[r2SCAN] SrCaAl4O8 in F-43m: unit cell volume = 626.1 Å³, number of formula units Z = 4
[PBE+D3(BJ)] ordered In₀.₅Ga₀.₅S₀.₅Se₀.₅ in P3m1: conventional cell volume (8 atoms) = 201.9 Å³
[r2SCAN] Ba₃WN₄ in Pbca: unit cell volume (64 atoms) = 1388 Å³
[rSCAN] zinc-blende HgSe in F-43m: unit-cell volume = 237.9 Å³, number of atoms in the cell = 8, volume per atom = 29.73 Å³
[r2SCAN] NaHg₈ in I4/mmm: unit cell volume (Z = 2) = 469.3 Å³, volume per atom = 26.07 Å³
[MACE-MPA-0 (machine-learned potential)] MgYNO in P4/mmm: volume of the unit cell = 50.92 Å³, number of atoms in the cell = 4
[PET-MAD-S 1.6 (machine-learned potential)] LiC in Immm: unit cell volume (Z = 4) = 94.05 Å³, volume per atom = 11.76 Å³
[HSE06] Sr₃CaCd₄P₆ in Cm: volume of the unit cell = 672.9 Å³, number of formula units Z = 2
[PBEsol] ordered In₀.₈₇₅Ga₀.₁₂₅P₀.₆₂₅Sb₀.₃₇₅ in R3m: volume of the unit cell (hexagonal axes, 48 atoms) = 1341 Å³
[HSE06] NaBiW₂S₈ in C2/m: cell volume = 1136 Å³, number of formula units Z = 4
[PBEsol] Hg₃SeTe₂ in Imm2: conventional cell volume (12 atoms) = 391.9 Å³
[TM] γ-tin nitride: cell volume (Z = 8) = 741.2 Å³
[r2SCAN] YScH₂O₂ in I4̄2d: volume of the conventional unit cell = 263.5 Å³, number of atoms in the cell = 24
[r2SCAN+rVV10] Sr2HgSn in Fm-3m: unit cell volume (Z = 4) = 512.0 Å³
[PET-OMat-S (machine-learned potential)] WGeSi in I4mm: volume of the unit cell (Z = 2) = 87.13 Å³
[r2SCAN+rVV10] C₂₂H₂₄N₂O₁₈ in P1̄: cell volume = 576.2 Å³, number of formula units Z = 1
[LDA] ZnZrI₆ in R3: unit-cell volume (hexagonal axes, 24 atoms) = 812.3 Å³
[HSE06] Cs₄Co₂SeS₃F₂ in Cm: cell volume V (24 atoms) = 544.5 Å³
[r2SCAN] silicon carbide (SiC) in C2/m: unit cell volume (Z = 8) = 173.2 Å³
[PBE+U] EuIr₃Ge₇ in R3̄c: volume of the unit cell (hexagonal axes) = 1166 Å³, number of atoms in the cell = 66
[r2SCAN+rVV10] BaCaMgSbP in Cmc2₁: unit cell volume (20 atoms) = 601.0 Å³
[r2SCAN] WPt₅Cu₄ in P4/mmm: volume of the unit cell = 138.3 Å³, number of formula units Z = 1, volume per atom = 13.83 Å³
[PBEsol] CdBe2SeS2 in Cc: unit cell volume (24 atoms) = 431.2 Å³
[HSE06+D3(BJ)] niobium diselenide (NbSe₂) in R3̄m: cell volume (hexagonal axes, 9 atoms) = 184.2 Å³, volume per atom = 20.47 Å³
[r2SCAN] CaIrZnSn in Amm2: conventional cell volume (Z = 4) = 331.7 Å³
[r2SCAN+D4] mercuric bromide (HgBr₂) in P3̄m1: unit cell volume (Z = 1) = 90.00 Å³
[PBEsol] Ga₂AlAs₃ in Cm: cell volume V = 546.8 Å³, number of formula units Z = 4, volume per atom = 22.78 Å³
[r2SCAN+U] Pt2TiO6 in C2/m: cell volume V = 201.8 Å³, number of atoms in the cell = 18, volume per atom = 11.21 Å³
[HSE06] TaRuNiZn in F4̄3m: volume of the conventional unit cell = 221.2 Å³, number of atoms in the cell = 16, volume per atom = 13.82 Å³
[HSE06] Cu2MgTiS2Se2 in Fmm2: unit cell volume = 685.9 Å³, number of atoms in the cell = 32
[HSE06+D3] C4H7N3S2 in P21/c (remark: doubtful: the cells may differ in a second way, such as a distortion that only some of them made, so their differences needn't come from the stated change): unit cell volume (64 atoms) = 694.1 Å³, volume per atom = 10.85 Å³
[r2SCAN+U] Ni₃O₄ in I4/mmm: unit cell volume (Z = 2) = 132.6 Å³